{"compound": "Fd-3m Si(100) on Pnma BeAl2O4(101)", "method": "r²SCAN+rVV10 with HSE06 band edges", "VBM of Si relative to BeAl2O4 [eV]": 4.09, "CBM of Si relative to BeAl2O4 [eV]": -3.20}
{"compound": "P21/c Ca3WO6(10-1) on P-4m2 AlInAs2(112) [zincblende (110)]", "method": "r²SCAN+rVV10 with HSE06 band edges", "VBM of Ca3WO6 relative to AlInAs2 [eV]": -3.18, "CBM of Ca3WO6 relative to AlInAs2 [eV]": 0.0457}
{"compound": "InSe (0001) (P-6m2)/KNdTe2 (0001) heterojunction", "method": "r²SCAN+rVV10 with HSE06 band edges", "remark": "4f levels left out", "VBM of InSe relative to KNdTe2 [eV]": -1.61, "CBM of InSe relative to KNdTe2 [eV]": -2.09}
{"compound": "BeTe (100)/BaSiO3 (001) heterojunction", "method": "r²SCAN+rVV10 with HSE06 band edges", "VBM of BeTe relative to BaSiO3 [eV]": 4.05, "CBM of BeTe relative to BaSiO3 [eV]": -0.0269}
{"compound": "P42/mnm SnO2(100) on P42/ncm AuI(001)", "method": "r²SCAN+rVV10 with HSE06 band edges", "VBM of SnO2 relative to AuI [eV]": -3.52, "CBM of SnO2 relative to AuI [eV]": -2.77}
{"compound": "CaO (100)/LaOF (100) heterojunction", "method": "r²SCAN+rVV10 with HSE06 band edges", "VBM of CaO relative to LaOF [eV]": 0.579, "CBM of CaO relative to LaOF [eV]": -0.503}
{"compound": "P-3m1 Ge2Sb2Te5(0001) on I41/amd TbAsO4(100)", "method": "r²SCAN+rVV10 with HSE06 band edges", "remark": "4f levels left out", "VBM of Ge2Sb2Te5 relative to TbAsO4 [eV]": 4.26, "CBM of Ge2Sb2Te5 relative to TbAsO4 [eV]": -1.41}
{"compound": "MgO (100)/YNiSb (110) heterojunction, fit 3", "method": "r²SCAN+rVV10 with HSE06 band edges", "VBM of MgO relative to YNiSb [eV]": -3.64, "CBM of MgO relative to YNiSb [eV]": 2.65}
{"compound": "LaN (100)/RbLaO2 (10-14) heterojunction", "method": "r²SCAN+rVV10 with HSE06 band edges", "VBM of LaN relative to RbLaO2 [eV]": 2.23, "CBM of LaN relative to RbLaO2 [eV]": -1.88}
{"compound": "Pm-3m SrTiO3(100) on Fm-3m NaCl(100), fit 2", "method": "r²SCAN+rVV10 with HSE06 band edges", "VBM of SrTiO3 relative to NaCl [eV]": 0.692, "CBM of SrTiO3 relative to NaCl [eV]": -2.66}
{"compound": "P2/c Lu2WO6(001) on Pm-3m SrZrO3(110)", "method": "r²SCAN+rVV10 with HSE06 band edges", "VBM of Lu2WO6 relative to SrZrO3 [eV]": -0.49, "CBM of Lu2WO6 relative to SrZrO3 [eV]": -0.60}
{"compound": "I-42d CuInS2(110) on I-42d ZnSiAs2(110)", "method": "hybrid DFT (HSE06)", "remark": "not checked against measurements", "VBM of CuInS2 relative to ZnSiAs2 [eV]": -0.46, "CBM of CuInS2 relative to ZnSiAs2 [eV]": -0.96}